DFT results

K2SiAs2 (Ibam); r2SCAN + spin-orbit coupling; intrinsic Seebeck coefficient along the a axis at 900 K: -781 μV K⁻¹; Seebeck tensor component S$_{bb}$ at 900 K without doping: -338 μV K⁻¹; undoped c-axis Seebeck coefficient at 900 K: 51 μV K⁻¹
CaZnOS (P63mc), Al on Zn's site; HSE (remark: further charges may be stable); transition level (-1/+1) above E$_v$: 4.00 eV; transition level (-1/+1) below E$_c$: 0.04 eV